DFT results

crystal & symmetry & system & method & remark & Seebeck coefficient (1e+18 cm⁻³ doping, 600 K) [uV/K] & Seebeck coefficient (1e+19 cm⁻³ doping, 600 K) [uV/K] & Seebeck coefficient (1e+20 cm⁻³ doping, 600 K) [uV/K] & Seebeck coefficient (1e+21 cm⁻³ doping, 600 K) [uV/K] \\
\hline
BaAg2SnSe3S & P1 & electrons in the conduction band & r²SCAN+SOC & The undoped crystal's own electrons and holes change the coefficient by 10 μV/K or more up to 10¹⁸ per cm³ at 600 K and up to 10¹⁹ at 900 K, and the second set's often at heavier doping and lower temperature too. Those values hang on the gap, and on giving electrons and holes the same relaxation time. r2SCAN usually makes a gap too narrow. HSE06 gives these bands a gap of 0.98 eV & -422 & -244 & -104 & -67 \\